{"formula": "Ga₄NAs₂Sb", "sg": "I4̄, #82", "xc": "LDA", "lowest optical phonon at the zone centre (negative if imaginary) [cm⁻¹]": 76.89}
{"formula": "Hf₂Au contact on AlSb(001)", "xc": "r2SCAN", "interface energy [J/m²]": 0.76}
{"formula": "ScMo", "sg": "Imma", "xc": "r2SCAN", "elastic constant (C44) [GPa]": 42.6, "elastic constant (C55) [GPa]": 51.0, "elastic constant (C66) [GPa]": 58.6}
{"formula": "RbKHF", "sg": "R3m, #160", "xc": "r2SCAN + SOC", "valence spin splitting [meV]": 15, "conduction spin splitting [meV]": 0.00}
{"formula": "YRh₂Ir", "sg": "R3̄m, #166", "xc": "r2SCAN", "states at Fermi level with spin-orbit coupling [per eV per atom]": 0.88, "cohesive energy with spin-orbit coupling [eV/atom]": 5.83}
{"formula": "layered perovskite Sr₂Nb₂O₇(150) surface", "sg": "Cmc2₁, #36", "case": "outermost layer SrO₂, subsurface Nb, from the bulk band edges", "xc": "r2SCAN", "surface ionization energy [eV]": 6.5}
{"formula": "CaZn₂", "sg": "P6₃/mmc, #194", "case": "isolated Pd impurity", "xc": "r2SCAN", "remark": "it replaces Zn; with a chemical potential of -0.34 eV for the replaced atom", "heat of solution from its element [eV]": -1.41}
{"formula": "Ti₄FeIr", "sg": "P4/mmm, #123", "xc": "r2SCAN", "field gradient's asymmetry (Fe)": 0.00}